Simulation summary

Task: estimate the r2SCAN meta-GGA result for tantalum boride (Ta7B2) in P2/m.
Answer: unit cell volume (9 atoms) 137.5 Å³

Task: estimate the r2SCAN+rVV10 result for Rb2O2 in P-62m.
Answer: unit cell volume (12 atoms) 244.7 Å³

Task: estimate the r2SCAN+SOC result for α-yttrium dicarbide.
Answer: unit cell volume 83.56 Å³ and number of formula units Z 2

Task: estimate the rev-vdW-DF2 result for intermetallic Hf2PdAg in P4/mmm.
Answer: unit cell volume (Z = 1) 75.28 Å³

Task: estimate the r2SCAN meta-GGA result for gold chromium selenide (AuCrSe2) in P6_3/mmc.
Answer: unit cell volume (Z = 2) 179.8 Å³

Task: estimate the r2SCAN meta-GGA result for Ta2NbMo9 in Immm.
Answer: unit cell volume (24 atoms) 386.8 Å³

Q: What does r2SCAN+rVV10 give for Ba3MgO in Pm-3m?
A: The unit cell volume is 172.7 Å³ and the number of atoms in the cell is 5.

Task: estimate the PBE+D3(BJ) result for Hf3S3Te2Se in C2/m.
Answer: unit cell volume (36 atoms) 875.0 Å³